Computed values

Compound	Symmetry	Functional	Result
Ca2AgSi2	C2/m, monoclinic	r²SCAN	cell volume V 441.0 Å³; number of atoms in the cell 20
RbBePO4	Pna2_1, orthorhombic	HSE	unit cell volume (Z = 4) 374.9 Å³
Li2Zn2AsP	P-4m2, tetragonal	r²SCAN	unit cell volume 97.85 Å³; number of formula units Z 1
NaBi	P4/mmm	GGA-PBE	unit cell volume (Z = 1) 58.21 Å³
Pt5InP	P4/mmm	OFR2	unit cell volume (7 atoms) 109.4 Å³
PdTlPb	F-43m	r2SCAN+rVV10	cell volume 292.0 Å³; number of formula units Z 4
B19 MoIr	-	HSEsol+SOC	volume of the unit cell (Z = 2) 57.01 Å³
ordered Mg0.5Cd0.5Ag	Fm-3m, cubic	PET-OMAD-S (machine-learned potential)	unit-cell volume (16 atoms) 285.1 Å³
In2Bi	P6_3/mmc, hexagonal	PET-OMat-S (machine-learned potential)	conventional cell volume 177.9 Å³; number of atoms in the cell 6
geminite (CuHAsO4·H2O)	-	r2SCAN+rVV10	volume of the unit cell (80 atoms) 788.8 Å³
MoCrPd6	P4/mmm, tetragonal	r²SCAN	unit cell volume 118.9 Å³; number of formula units Z 1
Pd3PtPb4	Pm, monoclinic	HSE12s+SOC	cell volume 168.1 Å³; number of formula units Z 1
In4AlN2Sb3	R3m, rhombohedral	HISS	unit cell volume (hexagonal axes) 738.0 Å³; number of atoms in the cell 30
CrGe4	Im-3m, cubic	HSE	volume of the conventional unit cell 186.6 Å³; number of atoms in the cell 10
ordered BiSbSe1.5Te1.5	Cm, monoclinic	PBE+D3(BJ)	cell volume V (20 atoms) 583.6 Å³
ZrPt3	P63/mmc	EAM (force field)	unit cell volume (Z = 2) 140.4 Å³